Calculated properties

According to PBEsol, rhombohedral TiCuAl₂ (R3m) has a unit cell volume (hexagonal axes, Z = 3) of 178.2 Å³.

According to MACE-MPA-0 (machine-learned potential), monoclinic InGa₃P₄ (Cm) has a unit cell volume (16 atoms) of 357.1 Å³.

At the PBE level, BaTiO3 (Amm2) shows a cell volume V of 133.4 Å³, a number of atoms in the cell of 10 and a volume per atom of 13.34 Å³.

At the PET-OMat-S (machine-learned potential) level, tetragonal BaCoRhAs₂ (I4̄m2) shows a volume of the conventional unit cell (10 atoms) of 210.1 Å³.

At the r2SCAN level, tetragonal Sn₂GeO₆ (P4₂/mnm) shows a volume of the unit cell of 200.5 Å³ and a number of atoms in the cell of 18.

According to r2SCAN, trigonal CaThIr₂P₂ (P3̄m1) has a unit cell volume (Z = 1) of 119.3 Å³ and a volume per atom of 19.89 Å³.

At the r2SCAN level, monoclinic KGaP₂S₇ (C2) shows a cell volume (22 atoms) of 534.2 Å³.

At the MACE-MPA-0 (machine-learned potential) level, tetragonal RhCuAl₂ (P4/mmm) shows a conventional cell volume (Z = 1) of 53.37 Å³.

According to BEEF-vdW, trigonal BaMgO₂ (P3₁21) has a unit cell volume (12 atoms) of 210.7 Å³.

At the PET-OMat-S (machine-learned potential) level, cubic potassium hexachloromolybdate(IV) (K₂MoCl₆) (Fm3̄m) shows a conventional cell volume (Z = 4) of 1015 Å³ and a volume per atom of 28.19 Å³.

At the PBEsol level, monoclinic In₄BP₃Sb₂ (Cm) shows a volume of the unit cell of 499.2 Å³ and a number of atoms in the cell of 20.

According to r2SCAN, orthorhombic Cu₂SiTeS₂ (Imm2) has a unit cell volume of 241.4 Å³ and a number of atoms in the cell of 12.

At the r2SCAN level, monoclinic Sc₄Mo₂Sn₃C₃ (C2/c) shows a unit cell volume of 791.0 Å³ and a number of atoms in the cell of 48.

According to SevenNet-l3i5 (machine-learned potential), cubic antiperovskite Ca3GeO (Pm-3m) has a cell volume V (5 atoms) of 106.5 Å³.

According to r2SCAN, trigonal Na₃BaSrN (P3m1) has a conventional cell volume (Z = 1) of 214.1 Å³.

According to MS-B86bl, tetragonal Cu₂IrZn (P4/mmm) has a unit cell volume (4 atoms) of 50.16 Å³ and a volume per atom of 12.54 Å³.